{"compound": "Mn-Fe-Co compound Mn2FeCo", "space_group": "No. 44", "method": "MEAM (force field)", "unit cell volume [Å³]": 93.74, "number of atoms in the cell": 8}
{"compound": "TeSe2", "space_group": "No. 166", "method": "r2SCAN+rVV10", "volume of the conventional unit cell (hexagonal axes) [Å³]": 275.3, "number of atoms in the cell": 9}
{"compound": "hafnium zirconium niobium nitride Hf2ZrNbN4", "space_group": "No. 187", "method": "AM05", "unit-cell volume (Z = 1) [Å³]": 89.24}
{"compound": "cubic SnTiO3", "space_group": "No. 221", "method": "PBE", "unit cell volume [Å³]": 61.83, "number of formula units Z": 1}
{"compound": "platinum palladium silicide PtPdSi2", "space_group": "No. 31", "method": "PBE", "cell volume [Å³]": 121.7, "number of atoms in the cell": 8}
{"compound": "barium gallium oxide Ba5Ga6O14", "space_group": "No. 36", "method": "r2SCAN", "cell volume V [Å³]": 1621, "number of atoms in the cell": 100}
{"compound": "KLiSi2O5", "space_group": "No. 4", "method": "r2SCAN+rVV10", "conventional cell volume [Å³]": 230.2, "number of formula units Z": 2}
{"compound": "Mo-Cu-Al compound Mo3Cu2Al", "space_group": "No. 123", "method": "PET-OMat-S (machine-learned potential)", "volume of the conventional unit cell [Å³]": 85.71, "number of atoms in the cell": 6}
{"compound": "cesium magnesium hydride Cs3MgH5", "space_group": "No. 140", "method": "r2SCAN+rVV10", "cell volume V [Å³]": 852.1, "number of formula units Z": 4, "volume per atom [Å³]": 23.67}
{"compound": "cadmium copper indium selenide Cd2CuInSe4", "space_group": "No. 8", "method": "SG4", "cell volume V (16 atoms) [Å³]": 417.4}
{"compound": "ScNb3C2P2", "space_group": "No. 156", "method": "PBEsol", "unit-cell volume [Å³]": 108.9, "number of formula units Z": 1}
{"compound": "Hf-Zr-Cu compound HfZrCu2", "space_group": "No. 99", "method": "r2SCAN+SOC", "volume of the unit cell [Å³]": 67.92, "number of formula units Z": 1}
{"compound": "copper silver hafnium phosphide Cu3AgHf2P4", "space_group": "No. 8", "method": "PET-OMat-S (machine-learned potential)", "conventional cell volume [Å³]": 324.1, "number of atoms in the cell": 20, "volume per atom [Å³]": 16.21}
{"compound": "barium vanadium sulfide BaVS3", "space_group": "No. 123", "method": "r2SCAN", "conventional cell volume (Z = 1) [Å³]": 107.0, "volume per atom [Å³]": 21.41}
{"compound": "Sr2MgFeSi4O12", "space_group": "I4", "method": "r2SCAN", "volume of the unit cell (40 atoms) [Å³]": 541.6}
{"compound": "MgPd3", "space_group": "P63/mmc", "method": "PBEsol", "unit cell volume [Å³]": 119.7, "number of formula units Z": 2, "volume per atom [Å³]": 14.96}
{"compound": "Mn-Ni-Rh compound Mn2Ni3Rh3", "space_group": "No. 47", "method": "r2SCAN", "cell volume (8 atoms) [Å³]": 100.6}
{"compound": "lutetium aluminum oxide Lu3Al5O12", "space_group": "No. 230", "method": "r2SCAN", "volume of the conventional unit cell [Å³]": 1683, "number of atoms in the cell": 160, "volume per atom [Å³]": 10.52}
{"compound": "Ag2B2S2TeSe", "space_group": "No. 5", "method": "MACE-MPA-0 (machine-learned potential)", "remark": "doubtful: it relaxed to a cell whose proportions differ from the given one's by over 8%", "cell volume V [Å³]": 303.3, "number of formula units Z": 2, "volume per atom [Å³]": 18.95}
{"compound": "CsAsH2", "space_group": "No. 63", "method": "r2SCAN+rVV10", "volume of the conventional unit cell (Z = 4) [Å³]": 365.6}
{"compound": "Y-Ag compound YAg2", "space_group": "No. 139", "method": "B3LYP", "volume of the conventional unit cell (6 atoms) [Å³]": 134.9, "volume per atom [Å³]": 22.48}
{"compound": "indium scandium nitride In3Sc2N5", "space_group": "No. 166", "method": "PBEsol", "unit-cell volume (hexagonal axes) [Å³]": 365.3, "number of formula units Z": 3}
{"compound": "strontium copper selenide SrCuSe2", "space_group": "No. 123", "method": "PBEsol", "volume of the conventional unit cell [Å³]": 97.25, "number of formula units Z": 1, "volume per atom [Å³]": 24.31}
{"compound": "MgY3O", "space_group": "Pm-3m", "method": "HSE06", "unit cell volume (Z = 1) [Å³]": 112.7}